r2SCAN+rVV10 predicts that orthorhombic MoW11O36 [Pmmm] has a volume of the unit cell (48 atoms) of 713.3 Å³. LAK gives monoclinic Sn3Ge5 [Cm] a unit cell volume of 466.9 Å³ and a number of atoms in the cell of 16. LAK predicts that tetragonal Al6AuCa [P4/mmm] has a unit cell volume of 158.4 Å³ and a number of atoms in the cell of 8. r2SCAN+rVV10 gives monoclinic Sn6InCd6Ag14GdTe14Se14 [C2] a volume of the conventional unit cell of 3362 Å³ and a number of formula units Z of 2. r2SCAN+rVV10 predicts that monoclinic In10Cs3Sb7 [Cc] has a volume of the conventional unit cell of 2812 Å³ and a number of formula units Z of 4. r²SCAN gives rhombohedral BiHgAu3Ca [R3m] a volume of the conventional unit cell (hexagonal axes, Z = 3) of 397.6 Å³. SevenNet-0 (machine-learned potential) gives cubic InMgCl3 [Pm-3m] a unit cell volume (Z = 1) of 125.4 Å³. HSE06 predicts that orthorhombic W2HfSi6 [C222] has a cell volume (Z = 2) of 253.9 Å³. PBE predicts that beta-PbO2 has a unit cell volume of 89.07 Å³ and a number of atoms in the cell of 6. r2SCAN+rVV10 predicts that tetragonal CrMgSb [P4/nmm] has a unit-cell volume of 125.1 Å³, a number of formula units Z of 2 and a volume per atom of 20.85 Å³. HSE06 gives trigonal In6N3PAs2 [P31m] a unit cell volume of 251.9 Å³ and a number of formula units Z of 1. MACE-MPA-0+D3(BJ) (machine-learned potential) predicts that cubic Ca3SiO5 [P-43m] has a volume of the conventional unit cell of 122.9 Å³, a number of atoms in the cell of 9 and a volume per atom of 13.66 Å³. MACE-MPA-0 (machine-learned potential) predicts that tetragonal La2Mg [P4/mmm] has a unit cell volume of 198.8 Å³ and a number of atoms in the cell of 6. r²SCAN predicts that tetragonal Cu4Pt4Ni5 [I4/m] has a conventional cell volume of 323.4 Å³ and a number of atoms in the cell of 26. r2SCAN+D3(BJ) gives tetragonal BiOBr [P4/nmm] a conventional cell volume (Z = 2) of 125.7 Å³ and a volume per atom of 20.94 Å³. r²SCAN gives hexagonal Al3CuSc3Si2 [P-62m] a volume of the unit cell (9 atoms) of 150.5 Å³ and a volume per atom of 16.72 Å³. r2SCAN+rVV10 predicts that monoclinic AuRbSe2 [P2/m] has a unit cell volume (12 atoms) of 352.1 Å³ and a volume per atom of 29.34 Å³. MACE-MPA-0 (machine-learned potential) predicts that cubic TlPtTiLi [F-43m] has a unit cell volume (16 atoms) of 262.4 Å³. PBEsol predicts that orthorhombic AlCuAu2Te4 [Aem2] has a volume of the unit cell (Z = 4) of 903.6 Å³. SevenNet-0 (machine-learned potential) gives TaSiC2 [P63mc] a volume of the unit cell (Z = 2) of 97.87 Å³ and a volume per atom of 12.23 Å³. LDA gives rhombohedral AlGa2BAs4 [R3m] a unit cell volume (hexagonal axes) of 486.2 Å³ and a number of formula units Z of 3. r²SCAN gives CsMg4Sn2 [R-3m] a unit cell volume (hexagonal axes, 21 atoms) of 652.7 Å³ and a volume per atom of 31.08 Å³. r2SCAN+rVV10 predicts that V5Ge [Cmmm] has a cell volume (12 atoms) of 159.1 Å³. r2SCAN+rVV10 predicts that ZrRhGa [P-62m] has a conventional cell volume of 150.5 Å³ and a number of atoms in the cell of 9.